DFT results

Mn4Fe2Ga3 intermetallic (No. 12) by DFT-r2SCAN -> largest atomic magnetic moment 3.47 μ_B, μ_0M_s 1.79 T, modulus of the electron spin polarization P(EF) 34 %, energy by which FM order is favored over the best competing order 14 meV per magnetic atom